Computed values

| Crystal | Symmetry | Theory | Remark | Result |
|---|---|---|---|---|
| perovskite-type LaRh3B | - | r2SCAN+rVV10 | - | conventional cell volume (Z = 1) 76.82 Å³ |
| Ni2 Sb2 Sm1 | I4/mmm, tetragonal | DFT (PBEsol) | not the ground state | conventional cell volume (10 atoms) 197.4 Å³ |
| SrFe8Sc4V2O24 | P-3m1 | r2SCAN+U | - | conventional cell volume (39 atoms) 466.8 Å³ |
| I2 K1 Tl1 | R-3m, rhombohedral | MACE-MPA-0 (machine-learned potential) | - | conventional cell volume (hexagonal axes) 551.0 Å³; number of formula units Z 3; volume per atom 45.92 Å³ |
| Al1 In3 N4 | P-43m, cubic | HSE06 hybrid DFT | - | conventional cell volume 112.1 Å³; number of formula units Z 1 |
| Ge1 Nb2 Ni2 Si3 | P4mm, tetragonal | DFT (PBEsol) | - | conventional cell volume 107.6 Å³; number of atoms in the cell 8 |
| C4 Li1 Pb2 | Amm2, orthorhombic | PET-OMAD-S (machine-learned potential) | - | conventional cell volume 270.5 Å³; number of atoms in the cell 14 |
| RuNiP | F-43m | DFT-LDA | - | conventional cell volume 148.9 Å³; number of formula units Z 4 |
| Mg5Se3STe | Cm | HSE06 hybrid DFT | - | conventional cell volume (20 atoms) 418.0 Å³; volume per atom 20.90 Å³ |
| disilicon dinitride oxide | Cmc2_1, orthorhombic | MACE-MPA-0 (machine-learned potential) | - | conventional cell volume (20 atoms) 243.9 Å³; volume per atom 12.20 Å³ |
| Al1 In2 P1 Sb2 | I-4m2, tetragonal | DFT (PBEsol) | - | conventional cell volume (12 atoms) 354.2 Å³; volume per atom 29.51 Å³ |
| Ba1 Cs1 Hg1 Sb1 | F-43m, cubic | MS2 | - | conventional cell volume 633.0 Å³; number of atoms in the cell 16 |
| Ca3 O4 Ta1 | P2/c, monoclinic | r2SCAN meta-GGA | - | conventional cell volume 200.6 Å³; number of atoms in the cell 16; volume per atom 12.53 Å³ |
| SrCaNI | R-3m | BEEF-vdW | - | conventional cell volume (hexagonal axes) 618.9 Å³; number of atoms in the cell 24 |
| α-hafnium nitride bromide | - | HSE06+D3(BJ) | - | conventional cell volume 121.0 Å³; number of atoms in the cell 6 |
| Ag1 Ca1 Na1 S4 Sn1 | I-4, tetragonal | DFT (PBEsol) | - | conventional cell volume (16 atoms) 422.0 Å³; volume per atom 26.38 Å³ |
| Sr3Mg3In2Ga | P-62m | DFT (PBEsol) | - | conventional cell volume (9 atoms) 258.2 Å³; volume per atom 28.69 Å³ |
| Mg2 Nd1 Ni9 | R-3m, rhombohedral | r2SCAN meta-GGA | - | conventional cell volume (hexagonal axes) 477.4 Å³; number of formula units Z 3 |
| Cd5 Se1 Te4 | Cm, monoclinic | Stillinger-Weber (force field) | - | conventional cell volume 653.1 Å³; number of formula units Z 2; volume per atom 32.66 Å³ |
| Pt2NiCuAl6 | Amm2 | r2SCAN meta-GGA | - | conventional cell volume (Z = 2) 277.9 Å³ |
| S1 Te1 Zn2 | P-4m2, tetragonal | PBE+D3(BJ) | - | conventional cell volume (4 atoms) 93.84 Å³; volume per atom 23.46 Å³ |
| Al4 Ca2 Na1 Nd5 O16 | Pmm2, orthorhombic | r2SCAN meta-GGA | - | conventional cell volume 331.8 Å³; number of formula units Z 1; volume per atom 11.85 Å³ |
| F4 Ga1 H1 | P-1, triclinic | r2SCAN+rVV10 | - | conventional cell volume (72 atoms) 730.1 Å³ |
| Hg2 Se1 Te1 | C2/m, monoclinic | PET-MAD-S 1.6 (machine-learned potential) | - | conventional cell volume 460.0 Å³; number of formula units Z 4; volume per atom 28.75 Å³ |
| yttrium tritelluride | Cmcm, orthorhombic | r2SCAN+rVV10 | - | conventional cell volume 479.8 Å³; number of atoms in the cell 16 |
| As4 Sn3 Zn3 | P-42m, tetragonal | PET-OMat-S (machine-learned potential) | - | conventional cell volume (10 atoms) 263.9 Å³; volume per atom 26.39 Å³ |
| Cu1 Th2 | I4/mcm, tetragonal | PET-MAD-S 1.6 (machine-learned potential) | - | conventional cell volume (12 atoms) 307.7 Å³; volume per atom 25.64 Å³ |
| Ba1 Ga1 Ge1 | P6_3/mmc, hexagonal | r2SCAN+rVV10 | - | conventional cell volume (Z = 2) 163.6 Å³ |
| Cd3 Mg2 Se2 Te3 | Imm2, orthorhombic | PET-MAD-S 1.6+D3(BJ) (machine-learned potential) | - | conventional cell volume 625.6 Å³; number of atoms in the cell 20 |
| Ga2 S1 Se1 | P6_3mc, hexagonal | rev-vdW-DF2 | - | conventional cell volume 188.2 Å³; number of atoms in the cell 8 |
| Al3 Be12 Mg12 P47 Si22 | P1, triclinic | LAK | - | conventional cell volume 1836 Å³; number of formula units Z 1 |
| ThOsO4Cl4 | F-43m | r2SCAN+rVV10 | - | conventional cell volume (Z = 4) 1272 Å³; volume per atom 31.79 Å³ |